CoPdSi4 in I4_1/amd, tetragonal by MACE-MPA-0 (machine-learned potential) -> unit cell volume 346.1 Å³, number of atoms in the cell 24, volume per atom 14.42 Å³
Ca5Al2Sb6 in Pbam, orthorhombic by r2SCAN -> unit cell volume (26 atoms) 761.5 Å³
CaSnSb2O8 in Cmmm by PBEsol (remark: doubtful: it relaxed to a cell whose proportions differ from the given one's by over 8%) -> cell volume (Z = 2) 300.5 Å³, volume per atom 12.52 Å³
LaRhPb in P-62m, hexagonal by r2SCAN -> unit cell volume 216.1 Å³, number of atoms in the cell 9
HfTi3P2 in I4mm, tetragonal by PBEsol -> cell volume 180.0 Å³, number of atoms in the cell 12
SnCO2Cl in C2/m, monoclinic by r2SCAN -> unit-cell volume (Z = 4) 364.8 Å³
V6C3P in R3 by r2SCAN -> unit cell volume (hexagonal axes, Z = 3) 334.2 Å³, volume per atom 11.14 Å³
Rb2PbCl6 in Fm-3m, cubic by PET-MAD-S 1.6 (machine-learned potential) -> unit cell volume (Z = 4) 1089 Å³, volume per atom 30.24 Å³